DFT results

| crystal | symmetry | case | method | remark | result |
|---|---|---|---|---|---|
| BaPtBi2 | Cmmm | - | r2SCAN+rVV10 | metallic, and in good metals electrons carry most of the heat | bulk over shear modulus 2.49; transverse sound speed 1.48 km/s; mean sound speed 1.65 km/s; Debye temperature 157 K; minimum lattice thermal conductivity 0.33 W/(m K) |
| YNi4Zn | P-6m2, No. 187 | (10-10) surface | RPBE | - | adsorption energy of H by RPBE -0.73 eV; adsorption energy of N by RPBE -0.75 eV; adsorption energy of H less that of N by RPBE 0.02 eV |